VNbRh₆ [P4/mmm] by r2SCAN+SOC → conventional cell volume 111.7 Å³, number of atoms in the cell 8